First-principles data

Q: What does r2SCAN+U give for K2Np(PO4)2 (space group P-3)?
A: The energy above the convex hull is 0.0 meV atom⁻¹ and the density is 3.82 g/cm3.

Task: estimate the DFT-r2SCAN result for K3TlAc2O6 (space group C2/m).
Answer: effective mass of electrons 0.55 m_e

Q: What does DFT-r2SCAN give for Y12Ni6Si (space group Im-3)?
A: The principal EFG component Vzz at the Si site is 0.00 ×10²¹ V/m².

Q: What does DFT-r2SCAN give for Y3TaO7 (space group P-1)?
A: The effective mass of electrons is 2.00 m_e.

Q: What does r2SCAN+rVV10 give for C14H18N4O12Zn (space group P-1)?
A: The bulk elastic modulus is 20 GPa.

Q: What does rev-vdW-DF2 give for In3Te4Br (space group C2)?
A: The density is 5.34 g/cm3 and the signed distance to the hull of all other phases (positive above) is 49 meV atom⁻¹.

Task: estimate the DFT-HSE06 result for LaPbO2Br (space group I4mm) (under biaxial strain of -1% in the (001) plane).
Answer: calculated band gap 4.0 eV

Task: estimate the DFT-r2SCAN result for NiPdPtAu (space group P4mm).
Answer: density of states at the Fermi energy 0.67 per eV per atom